Calculated properties

Task: estimate the r²SCAN result for ScIr5P in P4/mmm.
Answer: N(EF) including spin-orbit coupling 0.70 per eV per atom and cohesive energy with SOC 6.16 eV/atom